Q: What does r2SCAN+D3(BJ) give for KHCl2 (R-3m)?
A: The unit cell volume (hexagonal axes) is 359.5 Å³ and the number of formula units Z is 3.

Q: What does HSE06 hybrid DFT give for the titanium oxide Ti₃O (Cmcm, orthorhombic)?
A: The unit cell volume (16 atoms) is 230.6 Å³ and the volume per atom is 14.41 Å³.